Simulation summary

Formula	Space group	Case	Theory	Result
(101̄4) Zr₂CN surface	R3̄m, rhombohedral	-	the study of adsorption in HSE06 (starting from r²SCAN's structures)	HSE06-calculated oxygen adsorption energy ΔE_O 0.046 eV
Cu2CdSnSe2S2	C2	(100) surface, slab: large	the study of adsorption in HSE06 (starting from r²SCAN+rVV10's structures)	HSE06-calculated oxygen adsorption energy ΔE_O 2.63 eV; HSE06-calculated sulfur adsorption energy ΔE_S 1.30 eV; oxygen adsorption energy minus sulfur adsorption energy with the HSE06 hybrid functional 1.332 eV